Simulation summary

With r2SCAN+rVV10, we obtain for rhombohedral InBiS₂ in R3̄m a unit cell volume (hexagonal axes) of 307.0 Å³, a number of atoms in the cell of 12 and a volume per atom of 25.58 Å³.

With DFT (r2SCAN), we obtain for triclinic PbRb₄O₄ in P1̄ a unit cell volume (Z = 2) of 421.6 Å³.

Calculations on trigonal In₂SrH₂ in P3̄m1 with PET-OMAD-S (machine-learned potential) yield a unit cell volume (Z = 1) of 93.42 Å³ and a volume per atom of 18.68 Å³.

Calculations on monoclinic ordered BiSb₁.₅P₁.₅ in C2/m with r2SCAN+rVV10 yield a unit cell volume of 924.5 Å³ and a number of atoms in the cell of 32.

With vdW-DF3-opt2, we obtain for monoclinic Sn₂P₂Se₆ in P2₁/c a unit cell volume (Z = 2) of 504.8 Å³.

With DFT (r2SCAN), we obtain for hexagonal LiCsTe in P6̄m2 a unit cell volume of 113.6 Å³, a number of atoms in the cell of 3 and a volume per atom of 37.86 Å³.

Calculations on rhombohedral Mn₂La₃Sb₃O₁₄ in R3̄m with r2SCAN+U yield a unit cell volume (hexagonal axes, 66 atoms) of 883.1 Å³.

Calculations on monoclinic CoFeAl₃ in Cm with DFT (PBE) yield a unit cell volume (10 atoms) of 128.4 Å³.

Calculations on trigonal Ga₄Zn₂Ag₃ in P3m1 with DFT (r2SCAN) yield a unit cell volume of 152.4 Å³ and a number of formula units Z of 1.

Calculations on orthorhombic MgSiPAs in I2₁2₁2₁ with DFT (LDA) yield a unit cell volume (16 atoms) of 345.9 Å³.

With DFT (LDA), we obtain for rhombohedral Al₃S₂ in R3̄m a unit cell volume (hexagonal axes, Z = 3) of 246.5 Å³.

With DFT (PBEsol), we obtain for ScTaO4 in P-4m2 a unit cell volume (Z = 1) of 62.54 Å³.